{"formula": "Mn₂GaC", "sg": "R-3m", "xc": "r²SCAN", "magnetic moment [μB/formula unit]": 0.00}
{"formula": "rutile-type ZrO₂", "sg": "P4₂/mnm", "xc": "r2SCAN+rVV10", "magnetic moment [μB/formula unit]": 0.00}
{"formula": "Hg₄O₂BrF", "sg": "P-1", "xc": "r2SCAN+rVV10", "total magnetic moment [μB per formula unit]": 0.00}
{"formula": "SrMn₂V₂O₈", "sg": "I4₁cd", "xc": "r2SCAN+U", "total spin moment per formula unit [μB]": 0.00}